DFT results

Formula & Space group & Functional & Highest polar longitudinal optical phonon frequency [cm-1] \\
\hline
Cu1 O4 W1 & P-1 & r2SCAN and HSE06 & 1026 \\
F12 Th1 Zr2 & C2/m & r2SCAN meta-GGA & 629 \\
Ge1 In2 N4 Zn1 & I-42m & r2SCAN meta-GGA & 715 \\
B2 Cu2 O6 Sr1 & I-42m & r2SCAN and HSE06 & 1424 \\
half-Heusler ScRhTe & - & r2SCAN meta-GGA & 249 \\
Cu1 Gd1 O2 & P6$_{3}$/mmc & DFT (PBEsol) & 702 \\
Ag2 Hg1 S4 Si1 & I-42m & r2SCAN meta-GGA & 523 \\
LaBiO2S & P3m1 & r2SCAN meta-GGA & 506 \\